Task: estimate the r²SCAN result for SnNi5S (P4/mmm, No. 123).
Answer: density of states at the Fermi energy 0.63 per eV per atom

Task: estimate the r²SCAN+rVV10 result for amorphous Sb23Te39Se38 (remark: a learned potential made the glass).
Answer: harmonic specific heat at 500 K 0.229 J/(g K) and harmonic specific heat at 600 K 0.230 J/(g K)